Simulation summary

[GFN1-xTB (tight binding)] rhombohedral GeSi4 (space group R-3m, no. 166): cell volume (hexagonal axes) = 670.5 Å³, number of formula units Z = 6
[GGA-PBEsol] bcc Mo: cell volume (2 atoms) = 30.69 Å³, volume per atom = 15.34 Å³
[GGA-PBEsol] tetragonal AgBr (space group P4_2/mnm, no. 136): cell volume = 242.8 Å³, number of atoms in the cell = 8, volume per atom = 30.36 Å³
[SevenNet-0 (machine-learned potential)] orthorhombic Ge6Hf2Ti (space group C222, no. 21): cell volume = 309.6 Å³, number of atoms in the cell = 18
[GGA-PBEsol] Cr3Ni5 (space group Cmmm) (remark: doubtful): cell volume = 172.1 Å³, number of atoms in the cell = 16, volume per atom = 10.76 Å³
[PET-OMat-S (machine-learned potential)] orthorhombic B2Fe3Mn (space group Fmm2, no. 42): cell volume (24 atoms) = 216.5 Å³
[r2SCAN+rVV10] ThRh3Ga2 (space group P6/mmm): cell volume = 101.9 Å³, number of formula units Z = 1, volume per atom = 16.98 Å³
[PET-OMat-S+D3(BJ) (machine-learned potential)] monoclinic Al3GaSSe4Te (space group Pm, no. 6): cell volume = 542.8 Å³, number of formula units Z = 2, volume per atom = 27.14 Å³